r2SCAN shifted to the HSE06 gap gives AlAsCaO in #186 a photon energy hν at the 1 per micron onset of direct absorption of 3.76 eV, a calculated optical absorption onset relative to Eg of 0.91 eV, a photon energy hν at the 10 per micron onset of direct absorption of 4.06 eV, a coefficient of direct absorption for 589 nm light of 0.00 per μm and an ideal solar cell efficiency for a 0.5 μm thick absorber with direct absorption only of 0.8 %. r2SCAN+rVV10 shifted to the HSE06 gap predicts that Zn4TeSe3 in R3m has a RI at 589 nm (polarization ⊥ c) of 2.72 and a refractive index at 589 nm for light polarized along c of 2.80. r2SCAN gives AlTi5 in #189 a volume-normalised absorption cross-section of a small spherical particle in water over 400–700 nm of 13 μm²/μm³ and a volume-normalised absorption cross-section of a small spherical particle in water over 700–1350 nm of 3.8 μm²/μm³. SevenNet-l3i5 (machine-learned potential) predicts that Ge3Si4Sn in #25 (+4.5% biaxial strain parallel to (010)) has an E(ε) − E(0) of 31.38 meV per atom and an average in-plane stress (tensile positive) of 4.503 GPa. r2SCAN+rVV10 with HSE06 band edges predicts that the BAs(110)/HfSe2(0001) heterojunction has a hole barrier from the film into the substrate of 0.56 eV and an electron barrier from the substrate into the film of 1.31 eV. HSE06+SOC predicts that valence-band holes in chalcopyrite P2SnZn in #122 has a Seebeck coefficient α for a doping density of 1e+18/cm³ at 900 K of 671 μV/K, a Seebeck coefficient α for a doping density of 1e+19/cm³ at 900 K of 473 μV/K, a Seebeck coefficient α for a doping density of 1e+20/cm³ at 900 K of 280 μV/K and a Seebeck coefficient α for a doping density of 1e+21/cm³ at 900 K of 112 μV/K. MS1 gives ZrNiAl-type LaPdSn a DOS near EF (about ±0.2 eV) of 0.276 states/eV per atom. r2SCAN shifted to the HSE06 gap gives Ag2Na2PuSe4 in #12 a n(0) of 2.96, a clamped-ion dielectric permittivity ε(∞) of 8.74, an optical constant n at 589 nm of 2.46, a long-wavelength refractive-index anisotropy of 0.515, a refractive-index anisotropy at 589 nm of 0.622 and a photon energy hν at the 1 per micron onset of direct absorption of 1.02 eV. r2SCAN gives InPtTe in #29 a number of electrons in occupied 5d states per Pt atom of 9.0, a platinum 5d band centre (filled states only, Fermi level at zero) of -3.21 eV, a number of electrons in occupied 5s states per In atom of 1.3, an indium 5s band centre (filled states only, Fermi level at zero) of -4.95 eV, a number of electrons in occupied 5p states per In atom of 1.8 and a number of electrons in occupied 5s states per Te atom of 1.8. HSE06+SOC gives electron transport in Li3NbO4 in #31 (remark: The electrons are so heavy that they may hop rather than move in bands, which the calculation assumes) a Seebeck coefficient α for a doping density of 1e+18/cm³ at 900 K of -851 μV/K, a Seebeck coefficient α for a doping density of 1e+19/cm³ at 900 K of -652 μV/K, a Seebeck coefficient α for a doping density of 1e+20/cm³ at 900 K of -454 μV/K and a Seebeck coefficient α for a doping density of 1e+21/cm³ at 900 K of -257 μV/K. HSE06+SOC predicts that InS in #187 has a S (undoped, τ ∝ 1/DOS, 900 K) of -890 μV/K. HSE06 predicts that Bi8In2IrO28RhTa4 in #1 has a cell volume per atom of 14.0 Å3/atom. r2SCAN gives the (111) face of Gd2InNi2 in #65 a γ_surf of 1.15 J/m^2. r2SCAN gives GaNiSn in #216 a cell volume per atom of 17.2 Å3/atom. r2SCAN gives FePtSb4 in P2/m a C44 of 48.9 GPa, a C55 of 90.9 GPa, a C66 of 77.9 GPa, a C15 of -3.0 GPa, a C25 of -10.1 GPa and a C35 of 4.2 GPa. PBEsol+SOC predicts that NbTa4 in #87 has an ωp (E ∥ a) of 7.3 eV and a c-axis plasma frequency of 8.1 eV. r2SCAN+rVV10 gives Ge5Se8Sn3 in #8 (ordered Cm structure with 75% unlike-atom pairs) a cell volume per atom of 25.0 Å3/atom. r2SCAN+rVV10 predicts that C11H17NO5 in #4 has a conduction-band effective mass at 2° from the a axis of 8.7 mₑ. r2SCAN predicts that A15 SnTa3 has a superconducting energy gap of 4.1 meV, a spread in the pairing gap Δ of 20 %, a λL of 88 nm, a SC coherence length (ξ) of 4.3 nm, a renormalized Sommerfeld coefficient γ0(1 + λep) of 48 mJ/(K² mol of formula units) and an electronic density of states N(EF) for both spin directions of 1.66 per eV per atom. r2SCAN gives BiEr3Na4S8 in #166 (remark: 4f levels left out) an energy above hull (E_hull) of 2 meV per atom, a ρ of 4.87 g/cc and a heat of formation with spin-orbit effects included of -1.808 eV atom⁻¹. r2SCAN+DMFT at 600 K with a fixed double counting gives TiCr2Al in Fm-3m (double counting: fixed, bands: r2scan, kelvin: 600) a magnetic-ion character at the poorer band edge in DMFT, set to 0 if gapless or if a wide band determines the gap of 0.00 %. r2SCAN predicts that Ca2O4Ti in #62 (at T = 600 K) has a 50% thermal conductivity accumulation frequency of 73 cm⁻¹ and a 90% thermal conductivity accumulation frequency of 184 cm⁻¹. r2SCAN+rVV10 predicts that As2CuIn3Se2 in #115 has a magnitude of e²qQ/h at the As site of 10.9 MHz, an As NQR frequency ν_NQR (highest line) of 5.47 MHz, a Vzz(Se) of -14.2 ×10²¹ V/m² and an EFG asymmetry parameter η at the Se site of 0.84. r2SCAN gives Ga4LaZn2 in #65 an average volume of lanthanum atoms by Bader partitioning of 23.6 Å3, an average volume of zinc atoms by Bader partitioning of 17.5 Å3 and an average volume of gallium atoms by Bader partitioning of 18.8 Å3.